Simulation summary

crystal  space group  system  method  remark  result  measured
In6SbO12  R-3  -  DFT-r2SCAN  -  mean atoms-in-molecules (AIM) basin volume for In 11.7 Å3; mean atoms-in-molecules (AIM) basin volume for Sb 9.1 Å3; mean atoms-in-molecules (AIM) basin volume for O 12.9 Å3  -
Zr5Si3(10-10)/cubic ZnS(110) stack  -  -  r²SCAN+rVV10  -  minimum interfacial distance 2.56 Å; potential step due to the interface dipole -0.35 eV  -
TaWCSi  R3m  -  MACE-MPA-0 (machine-learned potential)  -  frequency of the lowest Γ-point optical mode (negative values denote imaginary frequencies) 89.55 cm⁻¹  -
hexagonal La2O3  P-3m1  +0.8% biaxial strain in the (10-10) plane  HSE06+BSE  doubtful  binding energy of the lowest zero-momentum exciton 0.494 eV; n(589 nm) with excitonic effects 2.207  unstrained La2O3 (P-3m1): refractive index = 2
La4IrAsS2  P2/m  -  r²SCAN+rVV10  -  lightness (L*) 64; CIELAB a* -2; b* coordinate in CIELAB colour space -4; chroma C* 4  -
Sc3Zn2In  P4/mmm  W substituting for Sc (8-fold site), 1 in 12  mBEEF  -  density of states within about 0.4 eV of the Fermi energy 0.634 states/eV per atom  -
SrAl2Si2O8  P-3c1  -  DFT-r2SCAN  -  mean atoms-in-molecules (AIM) charge on Sr 1.72 e; mean atoms-in-molecules (AIM) charge on Al 2.58 e; mean atoms-in-molecules (AIM) charge on Si 3.33 e; mean atoms-in-molecules (AIM) charge on O -1.69 e  -
Ca(HF2)2  Fddd  at 300 K  DFT-r2SCAN  -  thermal-conductivity-weighted median phonon group velocity 2.6 km s⁻¹  -
ZnTiF6  Fm-3m  -  DFT-HSE06  -  ΔEf -3.21 eV atom⁻¹  -
HfRh/N-terminated diamond(110) interface  -  -  DFT-r2SCAN  -  interfacial energy 3.87 J m⁻²  -
CrFe4Co  P4/mmm  -  r²SCAN with spin–orbit coupling  -  Co orbital moment for magnetization along the c axis 0.061 μB; cobalt orbital moment m_orb for S ∥ a 0.063 μB  -
WN(0001)/GeS(100) stack  -  -  r²SCAN+rVV10  -  minimum interfacial distance 2.31 Å; potential step due to the interface dipole 0.94 eV  -